* Tm2Ni3Si5 in Ibam: r2SCAN meta-GGA plasma frequency ωp 3.36 eV, RMS Fermi velocity 5.09 ×10⁵ m/s, ρλ 24.0 ×10⁻¹⁶ Ω m², minimum plasma energy ħω_p 2.70 eV, largest principal value of ωp 3.72 eV, resistivity–mean free path product along the best axis 19.5 ×10⁻¹⁶ Ω m²